Calculated properties

With r²SCAN, we obtain for monoclinic PbZrO4 [P2/c] a unit cell volume of 157.7 Å³ and a number of formula units Z of 2. With HSE06+D3, we obtain for In2TeSe [P3m1] a unit cell volume of 529.9 Å³ and a number of formula units Z of 4. Calculations on rutile (titanium(IV) oxide) with GGA-PBE yield a unit cell volume of 64.19 Å³ and a number of atoms in the cell of 6. With r2SCAN+D3(BJ), we obtain for 1T-titanium disulphide a unit cell volume of 57.03 Å³ and a number of formula units Z of 1. With r²SCAN, we obtain for monoclinic Ho2MgTiO6 [P21/m] a unit cell volume (20 atoms) of 223.2 Å³. With r2SCAN+rVV10, we obtain for rhombohedral Ag2AuInBr6 [R3] a unit cell volume (hexagonal axes) of 812.7 Å³, a number of atoms in the cell of 30 and a volume per atom of 27.09 Å³. With GGA-PBE, we obtain for Ru2Si3 [Pbcn] a unit cell volume (Z = 8) of 558.0 Å³. Calculations on monoclinic Rb2ZrClI3Br2 [Cm] with GGA-PBEsol yield a unit cell volume of 668.7 Å³, a number of formula units Z of 2 and a volume per atom of 37.15 Å³. Calculations on tetragonal ordered KI0.5Cl0.5 [P4/mmm] with PET-OMAD-S (machine-learned potential) yield a unit cell volume (4 atoms) of 149.8 Å³. With r²SCAN, we obtain for tetragonal U2BiN2 [I4/mmm] a unit cell volume (Z = 2) of 194.1 Å³. With HSE06+D3, we obtain for rhombohedral Cu2ZrCl6 [R-3] a unit cell volume (hexagonal axes) of 607.8 Å³, a number of formula units Z of 3 and a volume per atom of 22.51 Å³. Calculations on ScTiGe [P4/nmm] with PET-OMat-S (machine-learned potential) yield a unit cell volume of 111.9 Å³ and a number of atoms in the cell of 6. Calculations on monoclinic NaMnTiTe4 [Pm] with r²SCAN yield a unit cell volume (Z = 1) of 212.0 Å³. Calculations on monoclinic SbGa3N2AsP [Cm] with r²SCAN yield a unit cell volume of 280.5 Å³ and a number of atoms in the cell of 16. With r²SCAN, we obtain for orthorhombic ZrPtZn [Cmcm] a unit cell volume of 208.6 Å³, a number of atoms in the cell of 12 and a volume per atom of 17.38 Å³. With GGA-PBEsol, we obtain for antiperovskite Ca3SnO [Pm-3m] a unit cell volume (Z = 1) of 109.2 Å³. Calculations on cubic ZnMgPtSb [F-43m] with HSE yield a unit cell volume (16 atoms) of 291.7 Å³. Calculations on rhombohedral Sn2Ge5Pb [R3m] with HSE03 yield a unit cell volume (hexagonal axes) of 679.2 Å³ and a number of atoms in the cell of 24. Calculations on chalcopyrite TlAgTe2 with r2SCAN+rVV10 yield a unit cell volume (16 atoms) of 552.6 Å³. With GGA-PBEsol, we obtain for AuPbBi [F-43m] a unit cell volume of 333.4 Å³ and a number of atoms in the cell of 12. With r²SCAN, we obtain for tetragonal Na2Au [I4/mcm] a unit cell volume (12 atoms) of 297.1 Å³. Calculations on tetragonal Tl9NpTe6 [I4/m] with r2SCAN+rVV10 yield a unit cell volume (Z = 2) of 1047 Å³. Calculations on orthorhombic MoMnB2 [Pmmn] with r²SCAN yield a unit cell volume (Z = 2) of 75.36 Å³. Calculations on alpha-pentatantalum trisilicide with GGA-PBEsol yield a unit cell volume of 500.3 Å³ and a number of formula units Z of 4. With r2SCAN+rVV10, we obtain for KBiSe2 [R-3m] a unit cell volume (hexagonal axes) of 359.5 Å³ and a number of atoms in the cell of 12. With PET-OMAD-S (machine-learned potential), we obtain for rhombohedral ordered PbS0.5Se0.5 [R-3m] a unit cell volume (hexagonal axes) of 324.6 Å³ and a number of atoms in the cell of 12. Calculations on WMoS4 [P-3m1] with GFN1-xTB (tight binding) (remark: doubtful: it relaxed to a cell whose proportions differ from the given one's by over 8%) yield a unit cell volume of 207.5 Å³ and a number of formula units Z of 2. With GGA-PBE, we obtain for rhombohedral MgIn3 [R-3m] a unit cell volume (hexagonal axes) of 1537 Å³, a number of formula units Z of 15 and a volume per atom of 25.61 Å³. Calculations on orthorhombic DyNi4Si [Cmmm] with r²SCAN yield a unit cell volume of 158.5 Å³ and a number of atoms in the cell of 12. With GGA-PBE, we obtain for orthorhombic KTiI3 [Cmcm] a unit cell volume of 779.0 Å³, a number of formula units Z of 4 and a volume per atom of 38.95 Å³. With r2SCAN+rVV10, we obtain for C8H13N3O5 [P21] a unit cell volume of 486.0 Å³ and a number of formula units Z of 2. Calculations on tetragonal ScVSn [P4/nmm] with r²SCAN yield a unit cell volume (6 atoms) of 123.4 Å³ and a volume per atom of 20.57 Å³.